DFT results

| Formula | Space group | Method | Average distance between C and its 4 nearest neighbours [Å] |
|---|---|---|---|
| SiCO<sub>4</sub> | C222<sub>1</sub> | GGA-PBEsol | 1.386 |